Simulation summary

formula; space group; theory; remark; result
Cs4Ge(P2Se6)2; Pca2_1; BLYP; it relaxed far from the starting structure; "cell volume 3507 Å³; number of formula units Z 4"
RbKBaSnI6; R3; SCAN0; -; "cell volume (hexagonal axes) 1487 Å³; number of atoms in the cell 30; volume per atom 49.56 Å³"
Sr3MoS6; C2/m; SevenNet-0 (machine-learned potential); doubtful: it relaxed to a cell whose proportions differ from the given one's by over 8%; "cell volume 510.0 Å³; number of atoms in the cell 20"
SiGe; P-3m1; MS2; -; "cell volume 256.8 Å³; number of formula units Z 6"
CaYPS; P4/mmm; TPSS; -; "cell volume (4 atoms) 91.87 Å³; volume per atom 22.97 Å³"
Th2Se5; Pbcn; BEEF-vdW; -; "cell volume (28 atoms) 704.5 Å³; volume per atom 25.16 Å³"
chalcopyrite CuFeS2; -; B3LYP; -; "cell volume 310.6 Å³; number of formula units Z 4"
CrC; Fm-3m; PBE; -; cell volume (8 atoms) 67.47 Å³
La2Ag2Sn3; Cmcm; r2SCAN; -; cell volume (Z = 4) 739.2 Å³
TaHf2SSe5; Cm; r2SCAN+D3(BJ); -; "cell volume 422.4 Å³; number of atoms in the cell 18"
rutile SnO2; P4_2/mnm; PET-OMat-S (machine-learned potential); -; "cell volume 75.76 Å³; number of formula units Z 2"
Th2ZnN3; Immm; PBEsol; -; "cell volume 174.9 Å³; number of formula units Z 2"
RbI3; I4/mmm; PBE; doubtful: it relaxed to a cell whose proportions differ from the given one's by over 8%; "cell volume 397.4 Å³; number of atoms in the cell 8"
ordered Sc0.5In0.25Ga0.25N; C2/m; r2SCAN+SOC; -; "cell volume 179.4 Å³; number of atoms in the cell 16"
Ag3TlTiS4; P-43m; PET-OMat-S (machine-learned potential); -; "cell volume 237.9 Å³; number of atoms in the cell 9"
ordered Ba0.5Ca0.5RhGe; P4mm; PET-OMat-S (machine-learned potential); -; "cell volume 147.3 Å³; number of atoms in the cell 6"
K2PtS2; Immm; HSE12s+SOC; -; "cell volume 243.1 Å³; number of formula units Z 2; volume per atom 24.31 Å³"
ordered Ge0.75Si0.25; P-6m2; PBE; -; "cell volume (8 atoms) 182.7 Å³; volume per atom 22.84 Å³"
SnTiSe4; C2/m; r2SCAN+rVV10; -; "cell volume 293.5 Å³; number of formula units Z 2"
Ru3Si; Pnma; r2SCAN; -; "cell volume 214.6 Å³; number of atoms in the cell 16"
NbWMoReS8; Pmm2; LDA; -; "cell volume 202.5 Å³; number of formula units Z 1"
TaW6; C2/m; MACE-MPA-0 (machine-learned potential); -; cell volume (Z = 2) 228.6 Å³
Ga3Ge; P4/mmm; r2SCAN; -; "cell volume (Z = 1) 73.24 Å³; volume per atom 18.31 Å³"
Ni3Sn4; R-3m; PBEsol; -; "cell volume (hexagonal axes) 376.8 Å³; number of formula units Z 3"
ordered InSe0.5S0.5; P-3m1; PBE+D3; -; "cell volume 228.3 Å³; number of atoms in the cell 8; volume per atom 28.54 Å³"
Au2AgSn; Fm-3m; PBEsol; -; cell volume (Z = 4) 298.5 Å³
KRbIn2As2O; Cm; r2SCAN; -; cell volume (Z = 2) 376.7 Å³
TiNbSi2As2; P4mm; HISS; -; "cell volume 92.94 Å³; number of atoms in the cell 6"
Ta4ON; I-4m2; SevenNet-l3i5 (machine-learned potential); -; "cell volume 163.2 Å³; number of formula units Z 2; volume per atom 13.60 Å³"
Nb2Se5; I4/mmm; vdW-DF-cx; -; cell volume (14 atoms) 551.9 Å³
PtCuAl2; P3m1; r2SCAN; -; "cell volume 57.75 Å³; number of formula units Z 1; volume per atom 14.44 Å³"
double perovskite Ba2NiWO6; -; SevenNet-l3i5 (machine-learned potential); -; cell volume (Z = 4) 551.7 Å³